DFT results

CrCo₅ (P4/mmm) by DFT-PBEsol => unit-cell volume (Z = 1) 62.45 Å³
Nd₅Co₂O₁₂ (C2/m) by DFT-r2SCAN => volume of the unit cell 527.8 Å³, number of atoms in the cell 38, volume per atom 13.89 Å³
Ga₅As₃Se₃ (Pmm2) by DFT-PBEsol => volume of the conventional unit cell 260.9 Å³, number of atoms in the cell 11, volume per atom 23.71 Å³
AuAg₉Bi₂ (Cmmm) by DFT-r2SCAN => unit cell volume (24 atoms) 466.0 Å³, volume per atom 19.42 Å³
ScB₇N₈ (Pmm2) by DFT (LDA) => unit-cell volume (Z = 1) 149.1 Å³
GdYSe₂S (Cmcm) by r2SCAN+rVV10 => unit cell volume 494.4 Å³, number of atoms in the cell 20
Hg6ZnS2Se5 (R3m) by Stillinger-Weber (force field) => unit cell volume (hexagonal axes, Z = 3) 1108 Å³, volume per atom 26.39 Å³
Ni5PTe2 (I4/mmm) by DFT (LDA) (remark: doubtful: it relaxed to a cell whose proportions differ from the given one's by over 8%) => volume of the conventional unit cell 237.1 Å³, number of atoms in the cell 16
Mn₂Ga₂S₅ (P3̄m1) by r2SCAN+rVV10 => unit cell volume 177.7 Å³, number of atoms in the cell 9, volume per atom 19.74 Å³
BaSi2 (P4332) by DFT-PBE => unit cell volume (Z = 4) 307.3 Å³
ScInN₂ (P4/mmm) by PET-MAD-S 1.6 (machine-learned potential) => conventional cell volume (4 atoms) 47.93 Å³, volume per atom 11.98 Å³
Ba₂TiSnO₆ (Fm3̄m) by DFT-PBEsol => volume of the unit cell 534.8 Å³, number of formula units Z 4